Computed values

crystal  method  remark  inverse interface capacitance 1/Ci (ions frozen) [m²/F]  added EOT (electronic response only) [Å]
trigonal GeO2 (10-10) on top of Al (111)  r2SCAN+rVV10  an idealized interface; this method failed its lab check  -1.5  -0.5